DFT results

Within r2SCAN, TaVC2 (space group P4/mmm) is found to have a unit cell volume of 40.70 Å³ and a number of formula units Z of 1. BaSr3Al2Nb2O12 (space group I4mm) was studied in SevenNet-l3i5 (machine-learned potential), where its cell volume equals 508.9 Å³, its number of formula units Z equals 2 and its volume per atom equals 12.72 Å³. Within MS2, Ag1 Al2 Ca1 Ga1 (space group I4mm) is found to have a unit-cell volume (10 atoms) of 199.6 Å³ and a volume per atom of 19.96 Å³. Within HSE06, NiAgCu2 (space group I-4m2) is found to have a volume of the unit cell (8 atoms) of 103.8 Å³ and a volume per atom of 12.98 Å³. In8TeSeS2 (space group Cm) was studied in PBEsol, where its unit cell volume equals 616.4 Å³ and its number of formula units Z equals 2. Within PBEsol, Al2 Ga1 N3 (space group I4/mmm) is found to have a unit cell volume (Z = 2) of 104.0 Å³. Within r2SCAN+U, Na7TaMo4Tc3O24 (space group P1) is found to have a unit-cell volume of 448.1 Å³ and a number of formula units Z of 1. Within PET-OMat-S (machine-learned potential), BaZn2P2 (space group P-3m1) is found to have a cell volume (Z = 1) of 113.5 Å³ and a volume per atom of 22.70 Å³. Cl1 In5 S5 (space group P2_1/m) was studied in PET-MAD-S 1.6 (machine-learned potential), where its unit-cell volume (Z = 2) equals 534.4 Å³. Within revPBE, β-Ti is found to have a volume of the conventional unit cell of 35.05 Å³ and a number of atoms in the cell of 2. Within MACE-MPA-0 (machine-learned potential), Cd1 Cu1 Pd2 (space group Fm-3m) is found to have a volume of the conventional unit cell of 251.6 Å³ and a number of atoms in the cell of 16. B1 Fe2 N1 S2 (space group Pma2) was studied in PBEsol, where its unit cell volume equals 344.9 Å³ and its number of atoms in the cell equals 24. Within PBEsol, Au2 O4 Sc1 (space group I4_1/a) is found to have a unit cell volume of 326.4 Å³ and a number of atoms in the cell of 28. F6 Li3 Lu1 (space group Cmc2_1) was studied in r2SCAN, where its unit-cell volume (Z = 4) equals 434.8 Å³ and its volume per atom equals 10.87 Å³. Within vdW-DF3-opt1, MgZn3S2SeTe (space group Pm) is found to have a unit cell volume of 184.2 Å³ and a number of formula units Z of 1. Within PBEsol, O1 S5 Sr1 Ta2 (space group Cm) is found to have a cell volume of 388.1 Å³ and a number of atoms in the cell of 18.